Simulation summary

crystal	space group	case	method	remark	result
Co2GaSb	C2/m	-	r2SCAN	-	net moment 0.00 μB per atom
Ca2LaNi	No. 63	-	r2SCAN	-	nearest neighbours (La–Ni) 2.62 Å; nearest neighbours (Ca–Ni) 3.05 Å
RbMn(PO4)2	No. 2	-	r²SCAN+U	-	net moment 0.17 μB per atom
DyPS4	No. 142	(101) face, terminated by 3 S over Dy2S2, from the bulk band edges	HSE06	4f levels left out	surface ionization energy 6.66 eV
ordered PbSi0.6Ge0.4	No. 8	-	r2SCAN	-	density of states within about 0.2 eV of the Fermi level 0.259 states/eV per atom
Tl4CeU3S12	No. 229	-	r²SCAN+rVV10	-	nearest neighbours (U–S) 2.52 Å; nearest neighbours (Ce–S) 2.66 Å; nearest neighbours (Tl–S) 3.66 Å
Hf6RuRh	I4/mmm	-	r2SCAN	-	density of states within about 0.2 eV of the Fermi level 0.962 states/eV per atom; shear modulus (Hill average) 61.72 GPa; Young's modulus (Hill average) 160.9 GPa; elastic constant C11 216.2 GPa; elastic constant C12 111.3 GPa; elastic constant C13 99.98 GPa
Ni2V8O15	No. 15	-	HSE06	-	computed least direct gap 0.92 eV